Simulation summary

| Crystal | Space group | System | Functional | Result |
|---|---|---|---|---|
| cubic Sc$_{3}$MgO | #221 | - | DFT (PBEsol) | electronic DOS in a window of about ±0.2 eV centered on the Fermi energy 0.558 states/eV per atom; shear modulus (VRH average) 66.46 GPa; E$_{VRH}$ 160.4 GPa; second-order elastic constant C$_{11}$ 163.7 GPa; second-order elastic constant C$_{12}$ 54.97 GPa; second-order elastic constant C$_{44}$ 76.02 GPa |
| tetragonal ScPd$_{7}$As$_{2}$ | #139 | neutral palladium vacancy defect (Vac$_{\mathrm{Pd}}$) (10-fold site), 30-atom cell | N12 | electronic DOS in a window of about ±0.4 eV centered on the Fermi energy 0.399 states/eV per atom |
| orthorhombic Pd$_{3}$InSb$_{2}$ | #63 | - | r2SCAN meta-GGA | bulk modulus 115 GPa |
| rhombohedral RaTiF$_{6}$ | #166 | - | HSE06 hybrid DFT | calculated bandgap 6.79 eV |
| LuZr3Al8 | P3m1 | - | DFT (PBEsol) | bulk modulus 111 GPa |
| monoclinic ScZr$_{5}$N$_{6}$ | #12 | - | anisotropic Eliashberg theory in r2SCAN | anisotropic Eliashberg T$_{c}$ (r2SCAN, with any spin-orbit correction) 7.8 K |
| CrSbI6 | C2 | - | HSE06 hybrid DFT | maximum magnitude of the atomic-sphere moment μ(Cr) 3.17 Bohr magnetons |
| TbGa3 | P63/mmc | - | r2SCAN meta-GGA | ρ$_{a}$(300 K) 31 μΩ·cm; c-axis resistivity at room temperature 11 μΩ·cm |